Computed values

r²SCAN gives sillenite Bi12O20Ti a highest linear electro-optical (Pockels) coefficient of 5.48 pm/V, a maximum electro-optic figure of merit n³r of 74.8 pm/V, a highest n³r normalized by the relative permittivity in the field direction of 1.80 pm/V and an index of refraction (n) of 2.389. Experimentally, it has a refractive index of 2.58 (single crystal, at 633 nm).